Crystal; Space group; System; Functional; Chemical isomer shift of tin relative to SnO2 or CaSnO3 [mm/s]; tin quadrupole splitting Δ [mm/s]; EFG tensor eigenvalue V_zz for Sn [×10²¹ V/m²]; Quadrupole asymmetry parameter for tin
CeInSn2Br8; P2/m; 119Sn Mössbauer spectrum; DFT (r2SCAN); 4.19; 0.34; -4.09; 0.32